First-principles data

Compound; Space group; Functional; Result
cubic IrCoAl₂; Fm3̄m; PET-OMat-S (machine-learned potential); "conventional cell volume 204.3 Å³; number of atoms in the cell 16"
CoNiCu10; C2/m; mBEEF; "unit cell volume 269.9 Å³; number of atoms in the cell 24; volume per atom 11.24 Å³"
WNi2Cu; P4/mmm; r²SCAN+rVV10; "conventional cell volume 47.57 Å³; number of formula units Z 1"
trigonal SnGe₂Se₂Te; P3̄m1; DFT (PBEsol); "unit cell volume 146.8 Å³; number of atoms in the cell 6; volume per atom 24.47 Å³"
tetragonal CuAl₃P₂Te₂; P4̄m2; DFT (PBEsol); unit cell volume (Z = 1) 187.5 Å³
SrSO4; Cmcm; r2SCAN meta-GGA; "conventional cell volume 349.0 Å³; number of atoms in the cell 24; volume per atom 14.54 Å³"
orthorhombic Ti₃InO; Cmcm; r2SCAN meta-GGA; "conventional cell volume 297.4 Å³; number of formula units Z 4"
orthorhombic Na₃NbS₂Se₂; Fmm2; r²SCANh; "unit-cell volume 783.1 Å³; number of atoms in the cell 32"